Formula	Symmetry	Theory	Remark	Highest-frequency Γ mode without LO–TO splitting [cm^-1]
Al$_{2}$SiO$_{5}$	Cmcm, #63	PBEsol	without LO-TO splitting	980
FeAl6Ge2	P-62m	PBEsol	without LO-TO splitting	329
In$_{3}$GaP$_{3}$As	Cm, #8	r²SCAN	without LO-TO splitting	351
KVSe$_{2}$	P6$_{3}$/mmc, #194	PBEsol	without LO-TO splitting	354
Sr$_{5}$Sb$_{3}$	P6$_{3}$/mcm, #193	r2SCAN+rVV10	without LO-TO splitting	161
ScAgCuSn	F-43m	PBEsol	without LO-TO splitting	205
K4CuAgAs2	C2/m, No. 12	r2SCAN+rVV10	without LO-TO splitting	268
Sr$_{2}$BiSbO$_{6}$	R$\bar{3}$, #148	r²SCAN	without LO-TO splitting	684
β-sodium ferrite	-	PBEsol+U	without LO-TO splitting	704
InAl3Sb4	I-42m	PBEsol	without LO-TO splitting	322
NaSr$_{2}$LiCl$_{6}$	R3, #146	r²SCAN	without LO-TO splitting	223
Y$_{3}$PtNi$_{2}$	P4/mmm, #123	PBEsol	without LO-TO splitting	190
GdAgTe$_{2}$	P$\bar{4}$2$_{1}$m, #113	r²SCAN	without LO-TO splitting	148
thallium tetrafluoroaluminate	I4/mcm, #140	r²SCAN	has imaginary modes; without LO-TO splitting	656
Sc$_{3}$LiIn$_{3}$Si$_{2}$	P$\bar{6}$2m, #189	PET-OMAD-S (machine-learned potential)	without LO-TO splitting	480
Pt$_{2}$Cu	I4/mmm, #139	BEEF-vdW	without LO-TO splitting	208